Calculated properties

According to r2SCAN, PbNb2O6 (P-31m, trigonal) has a total magnetic moment of 0.00 μB/formula unit.
At the r2SCAN+rVV10 level, AcPt4Bi (F-43m, cubic) shows a total magnetic moment of 0.00 μB/formula unit.